Simulation summary

compound; symmetry; case; functional; remark; result
Sc2ZrInO; P4/mmm; -; r²SCAN; -; density of states at the Fermi level 0.65 per eV per atom
Sr5CaAl2O8F2; Fmm2, orthorhombic; -; r²SCAN; signs depend on the cell's orientation; "piezoelectric strain tensor component d15 -1.9 pC/N; piezoelectric strain tensor component d24 -2.9 pC/N; piezoelectric strain tensor component d31 -0.2 pC/N; piezoelectric strain tensor component d32 -1.9 pC/N; piezoelectric strain tensor component d33 2.6 pC/N"
Ni5AuSn6; R-3; -1.5% biaxial strain in the (0001) plane; PBEsol+DMFT; -; "largest screened d-shell local moment in the paramagnetic phase 0.074 μB; largest equal-time local magnetic moment of any d shell 0.969 μB; quasiparticle mass enhancement factor m*/mb 1.207"
DyRu2P2; I4/mmm, tetragonal; -; r²SCAN; -; "G-modulus 109 GPa; modulus of elasticity in tension 272 GPa; Poisson coefficient 0.24; density 9.16 g/cc; incompressibility K 175 GPa; universal anisotropy factor AU 0.25"
Rb2CuHgCl6; I4/mmm, tetragonal; -; HSE06; -; "calculated minimum vertical gap between the valence and conduction bands 2.19 eV; calculated band-gap energy (incl. SOC) 2.13 eV"
Ho2CoGe2; C2/m, monoclinic; -; r²SCAN; 4f moments left out; "slope of ln(magnetic moment) vs. ln(volume) 1.59; incompressibility K 98.7 GPa"
Sn3Se2S4; P-1, triclinic; two-dimensional structure, 1L; LDA; doubtful: it includes the strain energy of another functional's geometry; formation energy from the elements -0.41 eV/atom
Y4Ni2Ag5; P2/m, monoclinic; -; r²SCAN; -; "imaginary part of the interband dielectric function at 0.5 eV 80; imaginary part of the interband dielectric function at 0.75 eV 41; imaginary part of the interband dielectric function at 1 eV 27; imaginary part of the interband dielectric function at 1.25 eV 25; imaginary part of the interband dielectric function at 1.5 eV 22; imaginary part of the interband dielectric function at 2 eV 15"
Rb2Na4Ni2O5; Pnnm, orthorhombic; -; r²SCAN+rVV10; -; "G-modulus 11.7 GPa; modulus of elasticity in tension 32.6 GPa"
LaCeBeN3; P2_1/m, monoclinic; -; r²SCAN; -; "Ce 4f orbital occupancy per atom 0.9; normalized first moment of the occupied Ce 4f projected density of states about the VBM -0.96 eV; N 2p orbital occupancy per atom 4.0; normalized first moment of the occupied N 2p projected density of states about the VBM -1.78 eV"
Y5HfN6; C2/m, monoclinic; at 10 gigapascals; r²SCAN; -; average volume per atom 13.3 Å3/atom
Mg14VSn; Amm2, orthorhombic; -; r²SCAN; -; density of states at the Fermi level with spin-orbit coupling 0.36 per eV per atom
CaLa6Se8; Fm-3m, cubic; -; r²SCAN+rVV10; -; "EFG Vzz (Ca) 0.00 ×10²¹ V/m²; EFG Vzz (La) -1.38 ×10²¹ V/m²; lanthanum electric field gradient (EFG) asymmetry parameter 0.11; unsigned quadrupole coupling constant (QCC) of La 6.85 MHz; highest NQR transition frequency for La 1.47 MHz"
Co2AlGe; Fm-3m, cubic; -; rSCAN; -; total magnetic moment per atom 0.33 μ_B/atom
SrZnSbF; P4/nmm, tetragonal; conduction electrons; HSE06+SOC; -; "Seebeck coefficient α for a doping density of 1e+18/cm³ at 900 K -105 μV/K; Seebeck coefficient α for a doping density of 1e+19/cm³ at 900 K -202 μV/K; Seebeck coefficient α for a doping density of 1e+20/cm³ at 900 K -108 μV/K"
Au2SnBi; Cm, monoclinic; -; PET-OMat-S (machine-learned potential); -; average volume per atom 25.1 Å3/atom
InxSb1−xP (x = 0.745); F-43m, cubic; random substitutional alloy; r²SCAN+rVV10; The cell didn't keep the structure that is given, since its atoms moved up to 1.5 Å from their sites, so its values are those of a distorted form; formation energy from the elements -0.11 eV/atom
Na3O(NO2); I4cm; -; r²SCAN; -; formation energy from the elements -1.11 eV/atom
Y3Ru2Ge4; C2/m, monoclinic; -; r²SCAN; -; "free-carrier plasma energy without interband screening 2.86 eV; lowest unscreened intraband plasma energy over electric-field directions 2.01 eV; lowest-energy plasmon 16.49 eV; solar absorptance at zero transmittance 48 %; luminous transmittance of a 10 nm thick film 29 %; bandwidth of hyperbolic dispersion 0.00 eV"
LaPtZn; P-62m, hexagonal; -; r²SCAN; -; "mean atoms-in-molecules (AIM) basin volume for La 21.3 Å^3; mean atoms-in-molecules (AIM) basin volume for Pt 26.9 Å^3; mean atoms-in-molecules (AIM) basin volume for Zn 17.0 Å^3"
ZrAgSn; P6_3mc, hexagonal; -; PBEsol; -; "lowest optical phonon frequency at Γ (imaginary shown as negative) 49.95 cm-1; ab-plane electron-phonon resistivity at 300 K 140.2 μΩ cm; phonon-limited resistivity along the c axis at 300 K 26.96 μΩ cm; λep 0.388; mean free path of electrons at 300 K 5.155 nm"
HfCo4Al8; I4/mmm; -; r²SCAN; -; "L* 73; colour parameter a* 3; CIELAB b* 2; CIELAB chroma C* 4"
PbGe2Te3; Cm; -1% biaxial strain in the (001) plane; PBEsol; -; lowest optical phonon frequency at Γ (imaginary shown as negative) 31.78 cm-1
Ce4Tm11S22; C2/m, monoclinic; (001) facet, top layer S, then S and Tm and, on the other side, top layer S, then S and 2 S; r²SCAN; -; "mean E_surf 0.75 J m⁻²; mean tensile surface stress averaged over in-plane directions 1.8 N/m"